Simulation summary

With r2SCAN meta-GGA, we obtain for Sr₂Rh₄AgSb₃ in P4̄m2 a mean Bader basin volume (Sr) of 18.4 Å³, a mean Bader basin volume (Rh) of 22.0 Å³, a mean Bader basin volume (Ag) of 19.3 Å³ and a mean Bader basin volume (Sb) of 23.8 Å³.